{"compound": "ZrPdCuSi₂", "space_group": "I4̄m2", "method": "r2SCAN", "stiffness matrix element C11 [GPa]": 236, "stiffness matrix element C12 [GPa]": 118, "stiffness matrix element C13 [GPa]": 129, "stiffness matrix element C33 [GPa]": 279, "stiffness matrix element C44 [GPa]": 90.4, "stiffness matrix element C66 [GPa]": 94.2}
{"compound": "CuGePS", "space_group": "R3m", "method": "r2SCAN", "heat of formation [eV/atom]": -0.29}
{"compound": "Al₃PSb₂", "space_group": "P3m1", "system": "under 3 GPa pressure", "method": "HSE06", "theoretical energy band gap [eV]": 1.11}
{"compound": "Ca₂Ir₁₂Si₇", "space_group": "P6̄", "method": "r2SCAN", "bulk elastic modulus [GPa]": 237}
{"compound": "alpha-OsP₄", "space_group": "P2₁/c", "method": "PBEsol", "theoretical density [g/cm³]": 6.813, "mean nearest-neighbour distance [Å]": 2.214, "length of lattice vector a [Å]": 4.681, "cell length b [Å]": 4.672, "cell length c [Å]": 7.101, "β (conventional cell) [°]": 99.54, "measured": "density = 6.78 g/cm³ (r (CdP4 type), 298 K, X-ray density)"}
{"compound": "Nb₁₀Ge₇", "space_group": "P3̄m1", "method": "r2SCAN", "volume per atom [Å³/atom]": 16.7}
{"compound": "Mg3Ti4(PO4)6", "space_group": "P-1", "method": "r2SCAN+U shifted to the HSE06 gap", "direct absorption onset at α = 1 μm⁻¹ [eV]": 2.84, "theoretical excess of the optical onset over the energy gap [eV]": 0.01, "direct absorption onset at α = 10 μm⁻¹ [eV]": 5.84, "α at 589 nm (direct transitions only) [per μm]": 0.00, "η_max of an ideal 0.5 μm thick solar cell (direct transitions only) [%]": 5.0}
{"compound": "NiSO₄", "space_group": "Cmcm", "system": "evaluated at temperature T = 600 K", "method": "r2SCAN+U", "lattice thermal conductivity [W/mK]": 5.2, "κ_lat without phonon-isotope scattering [W/mK]": 5.3, "κ_lat (grain size 100 nm) [W/mK]": 4.3, "lattice thermal diffusivity αL [mm²/s]": 1.6, "volumetric heat capacity at constant volume [MJ/(m³ K)]": 3.31, "anharmonic phonon line width in % of frequency (heat-capacity-weighted average)": 2.6}
{"compound": "Ba2FeUO6", "space_group": "Fm-3m", "method": "r2SCAN+U", "theoretical density [g/cm³]": 7.50, "E_hull (compound itself excluded from the hull) [meV/atom]": -39}
{"compound": "Y₃Ni₂Al₉", "space_group": "Immm", "method": "r2SCAN", "unscreened Drude ħω_p [eV]": 3.76, "smallest principal Drude plasma energy ħω_p [eV]": 2.60, "energy of the lowest-lying plasmon [eV]": 15.08, "opaque-surface solar absorptance α_sol [%]": 43, "daylight transmittance of a 10 nm film [%]": 20, "energy width ΔE of the hyperbolic window [eV]": 0.00}
{"compound": "Cu₂O", "space_group": "Pn3̄m", "method": "r2SCAN+U+rVV10", "bulk elastic modulus [GPa]": 125, "measured": "bulk modulus = 105 GPa"}
{"compound": "ordered TiSe₀.₅S₀.₅", "space_group": "P6̄m2", "system": "(3,3) superlattice", "method": "HSE06", "electronic DOS in a window of about ±0.4 eV centered on the Fermi energy [states/eV per atom]": 0.385}
{"compound": "L12 VPd₃", "system": "under uniaxial strain of +2.25% in the [111] direction, other dimensions fixed", "method": "PBEsol", "remark": "not the ground state", "frequency of the lowest Γ-point optical mode (negative values denote imaginary frequencies) [cm-1]": 128.4}
{"compound": "PbGa₂PaBr₈", "space_group": "P2/m", "method": "HSE06", "theoretical energy band gap [eV]": 2.92}
{"compound": "alpha′-Ga₂S₃", "space_group": "Cc", "system": "(001) in-plane biaxial strain of +1.2%", "method": "r2SCAN", "frequency of the lowest Γ-point optical mode (negative values denote imaginary frequencies) [cm-1]": 74.18, "average electronic part of the relative permittivity": 5.386, "directionally averaged long-wavelength refractive index": 2.321, "measured": "unstrained Ga2S3 (γ, F-43m): electronic permittivity = 5.8 (298 K, infrared reflectivity)"}
{"compound": "Rb₃As", "space_group": "Fm3̄m", "method": "AM05", "remark": "without LO-TO splitting", "highest phonon wavenumber at q = 0 (without LO–TO splitting) [cm-1]": 79}
{"compound": "HfCd2In", "space_group": "P4/mmm", "method": "r2SCAN", "spectral reflectance R(λ) at 450 nm [%]": 55, "spectral reflectance R(λ) at 550 nm [%]": 55, "spectral reflectance R(λ) at 633 nm [%]": 56, "spectral reflectance R(λ) at 650 nm [%]": 56}
{"compound": "KLaPuCl6", "space_group": "P-31c", "method": "r2SCAN+U", "distance to the convex hull [meV/atom]": 51, "theoretical density [g/cm³]": 3.40}
{"compound": "CdZn3(CN2)4", "space_group": "I-42m", "method": "r2SCAN+rVV10", "theoretical density [g/cm³]": 3.57, "E_hull (compound itself excluded from the hull) [meV/atom]": 31, "E_coh per atom [eV/atom]": 4.82}
{"compound": "Ti₃C", "space_group": "Immm", "method": "r2SCAN", "volume per atom [Å³/atom]": 14.6}
{"compound": "TaMoCo6", "space_group": "P-6m2", "system": "on the lattice of TaMoRh6", "method": "SCAN", "remark": "doubtful", "net spin moment [μB per atom]": 0.64}
{"compound": "ScWN₃", "space_group": "R3c", "method": "r2SCAN", "theoretical minimum direct energy gap [eV]": 1.86}
{"compound": "amorphous HfSiO4", "system": "As on Hf's site, mean over sites", "method": "HSE06", "remark": "this method missed its lab check; a learned potential made the glass", "vertical (Franck–Condon) -1 → 0 transition level above the VBM [eV]": 0.32, "E_CBM − ε_vert(-1→0) [eV]": 5.62}
{"compound": "Ta₂Pd", "space_group": "I4/mmm", "method": "HSE06", "heat of formation [eV/atom]": -0.29}